First-principles data

orthorhombic TiB4 [#71] by GGA-PBEsol => volume per atom 8.4 Å^3/atom
monoclinic Al6Fe6Cu3Mn [#5] by PET-OMat-S (machine-learned potential) => volume per atom 12.1 Å^3/atom
monoclinic Pu2InNaCl8 [#10] by r²SCAN+U => E_hull 61 meV per atom, theoretical density 3.97 g/cm^3
monoclinic CuSO4 [#15], calculated at 300 K by r²SCAN => phonon frequency at 50% of cumulative κ_lat (grain size 100 nm) 63 cm⁻¹, phonon frequency at 90% of cumulative κ_lat (grain size 100 nm) 231 cm⁻¹
triclinic C22H12Br4FeO2S16 [#1] by r²SCAN+rVV10 => O 2p electron count per atom (filled states) 4.5, normalized first moment of the occupied O 2p projected density of states about EF -5.38 eV, S 3p electron count per atom (filled states) 3.7, normalized first moment of the occupied S 3p projected density of states about EF -5.02 eV, Br 4p electron count per atom (filled states) 5.5, normalized first moment of the occupied Br 4p projected density of states about EF -3.16 eV
tetragonal InZn4La5 [#123] by r²SCAN => compression modulus 49 GPa
LaIn3Bi2 [C2/c] by r²SCAN+rVV10 => σ_abs/V for a small spherical nanoparticle in water at λ = 400–700 nm 12 μm²/μm³, σ_abs/V for a small spherical nanoparticle in water at λ = 700–1350 nm 3.0 μm²/μm³
monoclinic La6SbAs3S2 [#12] by r²SCAN+rVV10 => volume per atom 29.0 Å^3/atom
hexagonal Mo6As5P [#189] by HSE06 => calculated electronic band gap 0.00 eV
trigonal AlBNSb [#156] by GGA-PBEsol => ΔEf -0.08 eV atom⁻¹
tetragonal In2AgY3 [#123] by r²SCAN => bare Drude plasma energy 3.38 eV, smallest principal value of unscreened ħω_p 3.13 eV, first (lowest) plasmon energy 12.13 eV, localized surface plasmon resonance quality factor −ε1/ε2 at 633 nm 0.03, opaque-surface solar absorptance α_sol 44 %, fraction of daylight transmitted by a 10-nm-thick film 22 %
tetragonal Au2Er [#139] by r²SCAN (remark: metallic, and in good metals electrons carry most of the heat) => B/G ratio 2.60, longitudinal elastic wave velocity (vl) 3.38 km s⁻¹, S-wave velocity VS 1.70 km s⁻¹, vm 1.91 km s⁻¹, TD 209 K, minimum lattice thermal conductivity 0.51 W/(m K)
Sc3RhPd2Ga3 [P-62m] by r²SCAN => Ga 4s electron count per atom (filled states) 1.2, normalized first moment of the occupied Ga 4s projected density of states about EF -6.62 eV, Ga 4p electron count per atom (filled states) 2.4, normalized first moment of the occupied Ga 4p projected density of states about EF -2.66 eV
tetragonal ZnPdCa4 [#123] by r²SCAN => interband ε2 at 0.5 eV 67, interband ε2 at 0.75 eV 44, interband ε2 at 1 eV 24, interband ε2 at 1.25 eV 14, interband ε2 at 1.5 eV 11, interband ε2 at 2 eV 6.0
infinite-layer CuSrO2 by r²SCAN => B/G ratio 1.67, longitudinal elastic wave velocity (vl) 6.21 km s⁻¹, S-wave velocity VS 3.58 km s⁻¹, vm 3.98 km s⁻¹, TD 501 K, minimum lattice thermal conductivity 1.3 W/(m K)
hexagonal V2SiC [#194] by r²SCAN, for its lowest face => γs 2.05 J/m2, work function 4.10 eV
tetragonal ZnHgTe2 [#115], calculated at 300 K by r²SCAN+rVV10 => 50% quantile of the κL-weighted phonon frequency distribution 33 cm⁻¹, 90% quantile of the κL-weighted phonon frequency distribution 78 cm⁻¹
trigonal Cd2PbCl6 [#162] by r²SCAN shifted to the HSE06 gap + SOC => static index of refraction (electronic only) 1.95, high-frequency relative permittivity 3.80, refractive index at a wavelength of 589 nm 2.01, birefringence Δn at long wavelengths 0.012, Δn at 589 nm 0.012, Abbe number Vd 20
monoclinic GaPd2Sr2 [#15] by r²SCAN => N_4d(EF) of Sr in states/(eV·Sr atom) 0.18, N_4d(EF) of Pd in states/(eV·Pd atom) 0.080, N_4s(EF) of Ga in states/(eV·Ga atom) 0.028, N_4p(EF) of Ga in states/(eV·Ga atom) 0.34
tetragonal ZrO2, neutral Zr monovacancy, Zr-rich regime by r²SCAN => formation energy of the unrelaxed defect 18.25 eV, total moment difference (final − initial) 2 Bohr magnetons
monoclinic ZrAg2CaO4 [#13] by r²SCAN => net spin moment 0.00 μB/atom
triclinic Zr3PtSr4O12 [#2] by r²SCAN => high-frequency relative permittivity 4.75, lattice contribution to the static dielectric constant 23.0, refractive index 2.18, birefringence Δn 0.014, reflectance in the transparent region below the gap 0.138, electronic polarisability 35.7 Å³ per formula unit
monoclinic CsSbPo2 [#14], Cs interstitial, in the growth environment that most promotes this defect by r²SCAN+rVV10 with HSE06 band edges => defect formation energy at mid-gap 1.06 eV
trigonal GeAs4Se7 [#164] by HSE06 + SOC => intrinsic Seebeck coefficient along the a axis at 600 K -289 μV K⁻¹, intrinsic Seebeck coefficient along the a axis at 900 K -186 μV K⁻¹
tetragonal ZnAgBa4 [#123], Al substituting for Zn, 1 out of 4 by r²SCAN => cell length a 4.158 Å, c 15.30 Å, ⟨dNN⟩ (dopant site, 8-fold coordination) 3.505 Å, ΔV_atom/V_atom 0.964 %
orthorhombic MgSiAsP [#24] by r²SCAN => conduction-band Fröhlich electron–phonon coupling constant 0.262, Eb (electron polaron) 13 meV, conduction-band polaron mass 0.37 mₑ, dimensionless Fröhlich hole–phonon coupling constant 0.281, E_bind of the hole polaron 14 meV, polaronic hole mass 0.39 mₑ
trigonal PuMgPbO6 [#163] by r²SCAN => N_6s(EF) of Pb in states/(eV·Pb atom) 0.49, N_6p(EF) of Pb in states/(eV·Pb atom) 0.020, N_6d(EF) of Pu in states/(eV·Pu atom) 0.038, N_5f(EF) of Pu in states/(eV·Pu atom) 0.56, N_2p(EF) of O in states/(eV·O atom) 0.12
rhombohedral LuTlTe2 [#166], Lu antisite on the Tl site by HSE06 (remark: further charges may be stable) => ε(2+/+) − Ev 0.90 eV, Ec − ε(2+/+) 0.06 eV, ε(+/0) − Ev 0.95 eV, Ec − ε(+/0) 0.01 eV
monoclinic CsTmSeO3Cl2 [#14] by r²SCAN => splitting of the top two valence bands 0.00 eV
monoclinic Na2K4TeO6 [#14] by r²SCAN => calculated smallest direct gap 3.13 eV, calculated E_gap with SO coupling 3.13 eV
Ba4Pd3 [R-3m] by r²SCAN => interband ε2 at 0.5 eV 27, interband ε2 at 0.75 eV 22, interband ε2 at 1 eV 22, interband ε2 at 1.25 eV 20, interband ε2 at 1.5 eV 16, interband ε2 at 2 eV 13
monoclinic VHfO4 [#13] by r²SCAN+U => vibrational free energy at 50 K 73 meV per atom, vibrational free energy at 100 K 72 meV per atom, vibrational free energy at 200 K 65 meV per atom, vibrational free energy at 298 K 52 meV per atom, vibrational free energy at 600 K -25 meV per atom, vibrational free energy at 1000 K -182 meV per atom